MnMo5 in Cmmm by LDA (remark: not the ground state) -> total spin moment 0.26 μB per formula unit
Ca₅Sb₆Ti₂ in Pbam, #55 by r2SCAN -> total spin moment 0.00 μB per formula unit
AuNb₃ in P4/nmm, #129 by PBEsol -> total spin moment 0.00 μB per formula unit
IrO₅P in C2/c, #15 by r2SCAN -> total spin moment 1.13 μB per formula unit
Sr2HfFeO6 in Fm-3m by PBEsol (remark: other calculations of this phase find no net moment) -> total spin moment 2.0 μB per formula unit
Co₂CrGaO₆ in R3, #146 by HSE12s (remark: another spin order may be lower) -> total spin moment 3.0 μB per formula unit
CsGe₃Ru₄ in P4/mmm, #123 by r²SCAN+rVV10 (remark: the magnetic order is undecided) -> total spin moment 2.6 μB per formula unit
Bi₂Se₄Sn in R3̄m, #166 by HSE06+D3 -> total spin moment 0.00 μB per formula unit
LiSn3 in F-43m by r2SCAN -> total spin moment 0.00 μB per formula unit
rhombohedral Al₄C₃ in R3̄m, #166 by PBE -> total spin moment 0.00 μB per formula unit
A15 PdV₃ by r2SCAN -> total spin moment 0.00 μB per formula unit
Nb4C3O2 in P-3m1 by r2SCAN -> total spin moment 0.00 μB per formula unit
Co₂Ge₂Zn in P3̄m1, #164 by r2SCAN -> total spin moment 0.00 μB per formula unit
FeIr4Zn2Sn in P4/mmm by PBEsol+SOC -> total spin moment 4.23 μB per formula unit
As₂Cd₂Ra in I4/mmm, #139 by HSEsol -> total spin moment 0.00 μB per formula unit
HfNaO₄Sc in Pmc2₁, #26 by r2SCAN -> total spin moment 0.00 μB per formula unit
GeIn₄S₄ in Pa3̄, #205 by r2SCAN -> total spin moment 0.00 μB per formula unit
Co₄FeNi₃ in P6̄m2, #187 by PBEsol (remark: another spin order may be lower) -> total spin moment 10.62 μB per formula unit
PdPtFe6 in P-6m2 by r2SCAN (remark: another spin order may be lower) -> total spin moment 18.61 μB per formula unit
Co₂GePdSi₂ in P4/mmm, #123 by r2SCAN (remark: another spin order may be lower) -> total spin moment 1.56 μB per formula unit
Ba₂Cu₂HfSe₅ in C2/m, #12 by HSE06 -> total spin moment 0.00 μB per formula unit
CsPbF3 in Amm2 by r²SCAN+rVV10 -> total spin moment 0.00 μB per formula unit
AgMoSSb in P6₃mc, #186 by r²SCAN+rVV10 -> total spin moment 0.00 μB per formula unit
TaNbOs6Ir2 in C2 by r2SCAN -> total spin moment 0.00 μB per formula unit
Co₄FeHf₅ in P4/mmm, #123 by r2SCAN -> total spin moment 4.09 μB per formula unit
Al₁₁HgMg₁₇ in Cm, #8 by r2SCAN -> total spin moment 0.00 μB per formula unit
K2SnAs2S6 in P-3 by r²SCAN+rVV10 -> total spin moment 0.00 μB per formula unit
stishovite (O₂Si) in P4₂/mnm, #136 by r2SCAN -> total spin moment 0.00 μB per formula unit
F₆FeMgMn in C2/m, #12 by r²SCAN+U -> total spin moment 5.00 μB per formula unit
As₃Cr₂In in Pmn2₁, #31 by r²SCAN+rVV10 -> total spin moment 0.00 μB per formula unit
K₂NiO₆S₂ in R3̄m, #166 by PBE+U -> total spin moment 0.00 μB per formula unit
NiGa2S4 in C2/m by rev-vdW-DF2 -> total spin moment 0.00 μB per formula unit